Calculations on GaPSe4 in P21/c, #14 with r2SCAN+rVV10 yield a minimum P–Se interatomic distance of 2.22 Å and a minimum Ga–Se interatomic distance of 2.40 Å.
Calculations on Sr4Sn5Ge2 in P2/m, #10 with DFT (r2SCAN) yield a minimum Ge–Ge interatomic distance of 2.51 Å, a minimum Sn–Ge interatomic distance of 2.74 Å, a minimum Sn–Sn interatomic distance of 2.96 Å and a minimum Sr–Ge interatomic distance of 3.39 Å.
With r2SCAN+rVV10, we obtain for Ba3Ce2UAs6 in C2/m, #12 a minimum U–As interatomic distance of 2.87 Å, a minimum Ce–As interatomic distance of 2.99 Å and a minimum Ba–As interatomic distance of 3.30 Å.
Calculations on AuZnSb in F-43m, #216 with DFT (r2SCAN) yield a minimum Au–Sb interatomic distance of 2.76 Å and a minimum Au–Zn interatomic distance of 2.76 Å.